Calculated properties

Crystal & Symmetry & Case & Method & Np isomer shift δ (vs. NpAl$_{2}$) [mm/s] \\
\hline
Sc3Np(BO3)4 & R3 & 237Np Mössbauer spectrum & DFT-r2SCAN & 34 \\
NpRh$_{3}$Zn$_{2}$ & #164 & 237Np Mössbauer spectrum & DFT-r2SCAN & -31 \\
Br$_{7}$In$_{3}$Np & #8 & 237Np Mössbauer spectrum & DFT-r2SCAN & 4 \\
KNaNpSe3 & P21/m & 237Np Mössbauer spectrum & r2SCAN+rVV10 & 0.00 \\
BaNpRbS$_{4}$ & #107 & 237Np Mössbauer spectrum & r2SCAN+rVV10 & -23 \\
Ba$_{2}$NpRb$_{3}$S$_{6}$ & #12 & 237Np Mössbauer spectrum & r2SCAN+rVV10 & -19 \\